Calculated properties

Q: What does DFT (r2SCAN) give for iron(II) molybdate (P-1, triclinic)?
A: The ρ is 4.48 g/cm³, the energy relative to the most stable decomposition products is 42 meV/atom and the cohesive energy is 5.50 eV per atom.
Experimentally, FeMoO4 (β (MnMoO4 type, monoclinic), C2/m) has a density of 4.368 g/cm³ (X-ray density).

Q: What does r2SCAN+U give for monoclinic Zr$_2$NiNaF$_{11}$ (C2/m, monoclinic)?
A: The ρ is 3.72 g/cm³.

Task: estimate the DFT (r2SCAN) result for SrAuGe (I41md).
Answer: ρ 7.87 g/cm³, cohesive energy 3.78 eV per atom and D(E$_F$) 0.368 per eV per atom

Task: estimate the DFT (r2SCAN) result for monoclinic VNbTa$_2$C$_3$ (Cm, monoclinic).
Answer: ρ 10.76 g/cm³, average nearest-neighbor distance ⟨d$_{NN}$⟩ 2.107 angstrom, unit-cell parameter a 10.31 angstrom, unit cell dimension b 3.112 angstrom, unit-cell edge length c 5.325 angstrom and lattice parameter β (conventional cell) 101.7 deg

Q: What does DFT (r2SCAN) give for tetragonal Pt$_3$IrLa$_2$Ge$_4$ (P$\bar{4}$m2, tetragonal)?
A: The ρ is 11.6 g/cm³.

Q: What does r2SCAN+rVV10 give for BiCu4O4 (C2/m)?
A: The ρ is 7.28 g/cm³, the energy relative to the most stable decomposition products is 102 meV/atom and the cohesive energy is 4.11 eV per atom.

Q: What does DFT (r2SCAN) give for Ti4Mn3Al (P4/mmm)?
A: The ρ is 5.59 g/cm³.

Q: What does DFT (r2SCAN) give for T2-Al$_2$MgC$_2$?
A: The ρ is 2.98 g/cm³, the energy relative to the most stable decomposition products is -35 meV/atom and the cohesive energy is 5.01 eV per atom.

Task: estimate the r2SCAN+U result for monoclinic NiNa$_4$O$_3$ (Cc, monoclinic).
Answer: ρ 2.84 g/cm³ and energy relative to the most stable decomposition products 72 meV/atom

Task: estimate the DFT (r2SCAN) result for triclinic VMg$_7$Ag$_{24}$F$_{48}$ (P$\bar{1}$, triclinic).
Answer: ρ 5.82 g/cm³, energy relative to the most stable decomposition products 34 meV/atom, cohesive energy 3.60 eV per atom and D(E$_F$) 0.31 per eV per atom

Task: estimate the DFT (r2SCAN) result for Ca6GaN5 (P63/mcm).
Answer: ρ 3.04 g/cm³, energy relative to the most stable decomposition products -16 meV/atom and cohesive energy 4.25 eV per atom

Task: estimate the r2SCAN+rVV10 result for melt-quenched amorphous 59.2ZnO·29.1SnO$_2$·11.7Ga$_2$O$_3$ (remark: a learned potential made the glass).
Answer: mass density 5.916 g/cm³, Young's modulus of elasticity 108.950 GPa, average cation coordination number 4.757, mean bond length 1.995 angstrom and formation energy E$_f$ -1.721 eV per atom

Task: estimate the DFT (r2SCAN) result for monoclinic GaZnLuO$_4$ (P2/m, monoclinic).
Answer: ρ 7.44 g/cm³, energy relative to the most stable decomposition products 34 meV/atom and cohesive energy 5.44 eV per atom

Q: What does r2SCAN+rVV10 give for melt-quenched amorphous 65.5HfO$_2$·14.9Al$_2$O$_3$·19.5TiO$_2$ (remark: a learned potential made the glass)?
A: The mass density is 7.391 g/cm³, the Young's modulus of elasticity is 154.549 GPa, the average cation coordination number is 5.876, the mean bond length is 2.024 angstrom and the formation energy E$_f$ is -3.532 eV per atom.

Q: What does DFT (r2SCAN) give for Co3In7 (Im-3m)?
A: The ρ is 8.16 g/cm³, the energy relative to the most stable decomposition products is 49 meV/atom, the cohesive energy is 3.06 eV per atom and the D(E$_F$) is 0.40 per eV per atom.

Task: estimate the DFT (r2SCAN) result for cubic Ga$_7$Ni$_3$ (Im$\bar{3}$m, cubic).
Answer: ρ 7.54 g/cm³, energy relative to the most stable decomposition products 30 meV/atom, cohesive energy 3.69 eV per atom and D(E$_F$) 0.21 per eV per atom